First-principles data

Calculations on recoil-free γ-ray resonance absorption by osmium-189 in CsLiOsCl6 [P312] with r²SCAN+rVV10 yield an Os IS (vs. 189Ir source) of 1.00 mm/s. Calculations on ScMn4Si2 [Cmmm] with r2SCAN yield a N(E_F) of 0.35 per eV per atom. Calculations on Ga2S5 [C2/m] with LDA yield an enthalpy of formation of -0.48 eV atom⁻¹. With r²SCAN with HSE06 band edges, we obtain for interstitial H in CdPtGeO5 [C2/c] (at the chemical potentials of the host's decomposition phases) an E_f(q = +1, E_F = E_VBM) of -0.07 eV, an E_f(q = 0, E_F = E_VBM) of 1.61 eV and an E_f(q = -1, E_F = E_VBM) of 3.29 eV. Calculations on WAlO4 [Cmmm] ((001)-plane biaxial strain: -1%) with r2SCAN yield a wavenumber of the lowest-lying optical phonon at the Brillouin zone centre (negative if imaginary) of 148.0 cm^-1. With r2SCAN, we obtain for Y2FeAgC [P4/mmm] a total magnetic moment per atom of 0.00 Bohr magnetons per atom. Calculations on Tl3InO3 [P2_1/m] with r²SCAN+rVV10 yield a Bader partial charge averaged over Tl sites of 0.62 e, a Bader partial charge averaged over In sites of 1.89 e and a Bader partial charge averaged over O sites of -1.25 e. Calculations on Ti2CoRh [P4/mmm] with r2SCAN yield a reflectivity for light of wavelength 450 nm of 51 %, a reflectivity for light of wavelength 550 nm of 44 %, a reflectivity for light of wavelength 633 nm of 46 % and a reflectivity for light of wavelength 650 nm of 47 %.